{"formula": "Ti5TaC3", "sg": "C2/m, no. 12", "xc": "DFT-r2SCAN", "unscreened free-carrier plasma energy ħω_p [eV]": 3.37, "smallest principal Drude plasma energy ħω_p [eV]": 3.11, "ħω of the lowest plasmon [eV]": 16.91, "αs (opaque sample) [%]": 51, "VLT (10 nm film) [%]": 29, "hyperbolic spectral bandwidth Δ(ħω) [eV]": 0.00}
{"formula": "Ni2CrO2(BO3) ludwigite", "xc": "r²SCAN+U", "pressure derivative of the band gap [meV/GPa]": 1.6, "computed volumetric deformation potential of the energy gap [eV]": -0.31, "computed logarithmic volume derivative of the minimum direct bandgap [eV]": -1.53, "d ln μ/d ln V of the magnetic moment μ": 0.11, "bulk modulus B [GPa]": 197}
{"formula": "Co2CrGe", "sg": "P4/mmm, no. 123", "xc": "r²SCAN with spin–orbit coupling", "orbital contribution to the Co magnetic moment with spins oriented along the a axis [μ_B]": 0.019}
{"formula": "Na2PmYS4", "sg": "P2/m", "xc": "DFT-r2SCAN", "Y–S nearest-neighbor distance [Å]": 2.76, "Pm–S nearest-neighbor distance [Å]": 2.81, "Na–S nearest-neighbor distance [Å]": 2.91}
{"formula": "Ba6AsTe2Br3", "sg": "C2/m, no. 12", "xc": "r²SCAN+rVV10", "avg. Bader charge (Ba) [e]": 1.29, "avg. Bader charge (As) [e]": -1.96, "avg. Bader charge (Te) [e]": -1.50, "avg. Bader charge (Br) [e]": -0.93}
{"formula": "MgMnGa2O6", "sg": "R3, no. 146", "xc": "r²SCAN+U", "largest spin magnetic moment in an atom-centered sphere [μ_B]": 2.65}
{"formula": "Ga3AsTe2Se", "sg": "Cm, no. 8", "xc": "DFT-r2SCAN", "refractive index with the optical electric field at polar angle 35° from the z-axis and azimuthal angle 0° from the x-axis": 3.026, "refractive index for light polarized along the b axis": 3.110, "refractive index with the optical electric field at polar angle 55° from the z-axis and azimuthal angle 180° from the x-axis": 3.117}
{"formula": "GePSe (2L)", "xc": "r²SCAN+rVV10", "normal interface stiffness (Knn) [GPa/nm]": 42.4, "tangential stiffness [GPa/nm]": 19.6, "van der Waals gap (nucleus to nucleus) [Å]": 2.577}